DFT results

Y2Ag (space group Cmcm); r2SCAN; V$_{zz}$(Ag) -3.35 ×10²¹ V/m²; η$_Q$(Ag) 0.11
(ClO$_2$)BF$_4$ (space group No. 9); r2SCAN+rVV10; unsigned quadrupole coupling constant (QCC) of Cl 38.5 MHz; highest Cl NQR frequency 19.4 MHz
TaVRh$_2$ (space group No. 123); r2SCAN; magnetic ordering temperature in the mean-field approximation 420 K; Curie-Weiss temperature θ$_{CW}$ -457 K; energy width of the spin-wave spectrum 142 meV
NbN(10$\bar{1}$0) [P$\bar{6}$m2] on top of NdGaO$_3$(001) [Pnma]; r2SCAN+rVV10 (remark: this method failed a lab check: work of separation); separation work 1.14 J m⁻²
Gd7Sc8RuO16 (space group Pm); r2SCAN (remark: the magnetic order is undecided); largest atom-resolved magnetic moment 6.87 μB; μ$_{0M}$ 0.00 T; Fermi-level spin polarization magnitude 29 %
cubic perovskite strontium ferrate(IV) (space group No. 221); PET-OMat-S (machine-learned potential); average volume per atom 11.9 Å³ per atom
TaNiTe$_2$ (space group No. 156); r2SCAN+rVV10; calculated band gap E$_g$ 0.00 eV
Y$_3$NiHfN$_5$ (space group No. 2); r2SCAN; heat of formation -1.62 eV/atom
barium divanadate (space group No. 2), Ba–V exchange defect, charge: 0; r2SCAN (remark: ends as another defect, in which an exchanged atom lies far from the site that it was given); E$_f$ (close antisite pair) 4.62 eV
Hf$_6$MoPt (space group No. 139); r2SCAN; calculated band gap E$_g$ 0.00 eV
CaLa$_6$Te$_8$ (space group No. 225); r2SCAN+rVV10; bare intraband plasma frequency ħω_p 3.54 eV; energy of the lowest plasmon mode 10.51 eV; α$_s$ (opaque sample) 68 %; visible light transmittance of a 10 nm film 81 %; mean imaginary part of the interband dielectric function from 800 to 2500 nm 2.0
digallium tritelluride (space group No. 109); r2SCAN+rVV10; rate of change of the band gap with pressure -103 meV/GPa; calculated bandgap volume deformation potential α$_V$ 2.16 eV; calculated direct-gap volume deformation potential a$_V$ 0.53 eV; bulk modulus −V(∂P/∂V) 20.9 GPa
IrInGa (space group No. 189); r2SCAN; width of the energy range where the principal components of Re ε differ in sign 0.00 eV; mean imaginary part of the interband dielectric function from 800 to 2500 nm 47
Hf$_2$NiGeSi (space group No. 12); r2SCAN; resistivity × MFP, worst axis 23.5 ×10⁻¹⁶ Ω m²
Ca$_3$RuN$_3$ (space group No. 176); HSE06; calculated band gap E$_g$ 0.00 eV
Cs3Bi2Br9 (space group P-3m1), (10-10) surface, ending in half a plane of CsBr over 2 Br; r2SCAN+rVV10; γ$_{surf}$ 0.18 J m⁻²